First-principles data

r2SCAN predicts that Ni$_3$Pd$_4$Cu (space group R$\bar{3}$m, rhombohedral) has a net magnetic moment of 3.43 μB per formula unit.